WCoGe in Pnma by r2SCAN -> unit-cell volume 158.8 Å³, number of formula units Z 4
ZrCrP in Pnma by HISS -> conventional cell volume (12 atoms) 188.8 Å³
Ba3Pb7Ge2 in No. 12 by PET-OMAD-S (machine-learned potential) -> volume of the conventional unit cell (24 atoms) 748.6 Å³
MgPd6Ga8 in No. 148 by PBEsol -> cell volume V (hexagonal axes, 45 atoms) 727.8 Å³
Nb3Rh2Au in No. 123 by r2SCAN -> volume of the unit cell (6 atoms) 97.20 Å³, volume per atom 16.20 Å³
RhGa3 in No. 221 by PET-OMAD-S (machine-learned potential) -> cell volume (Z = 1) 58.36 Å³, volume per atom 14.59 Å³
YInGaAlP4 in No. 6 by optPBE-vdW -> conventional cell volume (8 atoms) 198.7 Å³, volume per atom 24.84 Å³
SrPdSi3 in I4mm by mBEEF -> unit cell volume 184.1 Å³, number of atoms in the cell 10, volume per atom 18.41 Å³
SrPb2SnTe4 in No. 123 by optB88-vdW -> volume of the unit cell (8 atoms) 282.7 Å³
MgTaVO6 in No. 8 by r2SCAN -> unit cell volume (18 atoms) 210.1 Å³
In2CuGa3O6 in No. 12 by PBEsol -> unit cell volume 291.4 Å³, number of atoms in the cell 24
Y3Al5C6 in No. 156 by r2SCAN+D3 -> conventional cell volume (Z = 1) 183.8 Å³, volume per atom 13.13 Å³
Gd5Zn2Sn in No. 140 by PBE+U -> unit-cell volume 879.4 Å³, number of formula units Z 4, volume per atom 27.48 Å³
SnSi5 in No. 156 by PBE -> unit-cell volume 136.3 Å³, number of formula units Z 1
Fe5Co4Ge in No. 12 by r2SCAN -> conventional cell volume 230.6 Å³, number of formula units Z 2
Na3AlAs2 in Ibam by r2SCAN -> cell volume 577.9 Å³, number of formula units Z 4, volume per atom 24.08 Å³
HfZr2S4Se2 in No. 164 by LDA -> cell volume (Z = 1) 196.5 Å³
LaNiCu4 in No. 187 by r2SCAN -> unit cell volume 90.54 Å³, number of atoms in the cell 6
TiAsCl in No. 156 by r2SCAN+rVV10 -> cell volume (Z = 1) 64.61 Å³
galena (lead sulphide) by LDA -> conventional cell volume (8 atoms) 203.4 Å³
AuInS2 in I-42d by HSE06 -> unit cell volume (Z = 4) 387.1 Å³
CaY2GaN in No. 123 by r2SCAN -> unit-cell volume (5 atoms) 107.7 Å³
YCI in No. 12 by r2SCAN+rVV10 -> cell volume V (12 atoms) 295.0 Å³, volume per atom 24.58 Å³
CoIrNi2Cu8 in No. 139 by optPBE-vdW -> conventional cell volume 289.9 Å³, number of formula units Z 2